- BiLuO3 (R3c): r²SCAN maximum thickness-shear electromechanical coupling coefficient k² 45.7 %, maximum effective transverse piezoelectric coefficient e31,f 4.72 C/m², highest piezoelectric harvester figure of merit 45.3 GPa
- S4I2O15 (P1): r²SCAN+rVV10 and r²SCAN maximum thickness-shear electromechanical coupling coefficient k² 1.7 %, maximum effective transverse piezoelectric coefficient e31,f 0.28 C/m², highest piezoelectric harvester figure of merit 0.72 GPa